Calculated properties

| compound | symmetry | method | cell volume (hexagonal axes) [Å³] | number of formula units Z |
|---|---|---|---|---|
| Pb2TeS | R-3m | r2SCAN+rVV10 | 360.5 | 3 |